Within HSE12, chalcopyrite-type BeSiP2 is found to have a volume of 16 Å³ per atom.
Within r2SCAN, CuMn3Sn2S8 [R3m] is found to have a volume of 20 Å³ per atom.
Pt2FeAl [I4/mmm] was studied in r2SCAN (remark: metallic, and in good metals electrons carry most of the heat), where its bulk over shear modulus equals 2.45, its longitudinal sound speed equals 4.86 km/s, its transverse sound speed equals 2.50 km/s, its mean sound speed equals 2.80 km/s, its Debye temperature equals 345 K and its minimum lattice thermal conductivity equals 0.94 W/(m K).
Ti2CrIr2CuGa2 [P-4m2] (+0.5% uniaxial strain along [100]) was studied in r2SCAN, where its net moment equals 0.2 μB per atom.
Within r2SCAN shifted to the HSE06 gap, Ba3CuTi2O8 [C2/m] is found to have a refractive index at 589 nm (nearly perpendicular to the bc plane) of 1.88, a refractive index at 589 nm (at 3° from b) of 1.89 and a refractive index at 589 nm (along c) of 1.96.
The (001) face of TbNiGe3 [Cmmm] (TbGe-terminated, with NiGe2 beneath) was studied in r2SCAN, where its work function equals 3.7 eV.
Cs3Pb2PaTe6 [C2/m] was studied in r2SCAN+rVV10, where its volume equals 41 Å³ per atom.
Ti2FeCoAl8 [I4/mmm] was studied in WC, where its net moment equals 0.1 μB per atom.
Within r2SCAN, Ce2Zn5Pb [Cmcm] is found to have a wavelength (dip in reflectance) of 480 nm and a reflectance (dip in reflectance) of 48 %.
Bi4Cu3V2O14 [P-1] was studied in r2SCAN, where its energy above hull equals 0.0 meV/atom, its cohesive energy equals 4.63 eV/atom, its density equals 7.27 g/cm³ and its formation energy with spin-orbit coupling equals -1.512 eV/atom.
Hf4AuAl3 [Pmm2] was studied in r2SCAN, where its elastic constant (C44) equals 78.4 GPa, its elastic constant (C55) equals 64.8 GPa and its elastic constant (C66) equals 120 GPa.
Within r2SCAN+rVV10, LiN2 [P63/mmc] is found to have a net moment of 0.0 μB per atom.
Within r2SCAN, Hf3Ir2In3 [P-62m] is found to have a field gradient's asymmetry (Hf) of 0.26, a field gradient Vzz (In) of -8.67 ×10²¹ V/m² and a field gradient's asymmetry (In) of 0.24.
HfZrAl2 [Amm2] was studied in r2SCAN, where its interband ε2 (3 eV) equals 14 and its interband ε2 (5 eV) equals 11.
Within r2SCAN+rVV10, KNO3 [Pmmn] is found to have a computed band gap of 3.6 eV.
Within LDA, Pb2MnWO6 [C2/m] (spins parallel) is found to have a volume of 12 Å³ per atom.
LaMnN2 [Pmmn] was studied in r2SCAN, where its elastic constant (C44) equals 98.1 GPa, its elastic constant (C55) equals 69.0 GPa and its elastic constant (C66) equals 114 GPa.
HfZr3H8 [I4/mmm] was studied in PET-OMAD-S (machine-learned potential), where its energy of formation equals -0.7 eV per atom.
ScSnH [P-6m2] was studied in r2SCAN, where its reflectance (450 nm) equals 51 %, its reflectance (550 nm) equals 50 %, its reflectance (633 nm) equals 46 % and its reflectance (650 nm) equals 46 %.
Within PET-MAD-S 1.6 (machine-learned potential), Fr2PdF5 [P4/mmm] is found to have an energy of formation of -2.4 eV per atom.
A Ba_Si center in zinc-blende SiC was studied in r2SCAN with HSE06 band edges, where its zero phonon line (electron capture at charge +2) equals 1.27 eV.
Within r2SCAN with HSE06 band edges, Zn on Ga's site in GaF3 [R-3c] (in the growth that favours it most) (remark: further charges may be stable) is found to have a formation energy with Fermi level at valence band top (charge 0) of 0.62 eV and a formation energy with Fermi level at valence band top (charge -1) of 4.31 eV.
Within r2SCAN, SrCaF4 [R-3m] (at 300 K) is found to have a lattice thermal conductivity within one 100 nm grain (a) of 4.1 W/(m K), a lattice thermal conductivity within one 100 nm grain (b) of 4.1 W/(m K) and a lattice thermal conductivity within one 100 nm grain (c) of 3.7 W/(m K).
Sr6PdPt [Amm2] was studied in r2SCAN+rVV10, where its plasma frequency equals 1.90 eV, its rms Fermi velocity equals 3.56 ×10⁵ m/s, its resistivity times mean free path equals 52.3 ×10⁻¹⁶ Ω m², its lowest plasma frequency equals 1.45 eV, its highest plasma frequency equals 2.12 eV and its resistivity times mean free path along best axis equals 43.5 ×10⁻¹⁶ Ω m².